According to MACE-MPA-0 (machine-learned potential), TiW₂ [P3̄m1, trigonal] has a cell volume (3 atoms) of 48.27 Å³ and a volume per atom of 16.09 Å³.
According to r2SCAN-L, AgCuSb [F4̄3m, cubic] has a conventional cell volume of 238.5 Å³, a number of atoms in the cell of 12 and a volume per atom of 19.88 Å³.
According to r²SCAN, Ca₄N₆SbTa [C2, monoclinic] has a cell volume of 376.4 Å³ and a number of atoms in the cell of 24.
At the PET-OMat-S (machine-learned potential) level, CdPbS₂ [R3m, rhombohedral] shows a conventional cell volume (hexagonal axes, 24 atoms) of 734.8 Å³.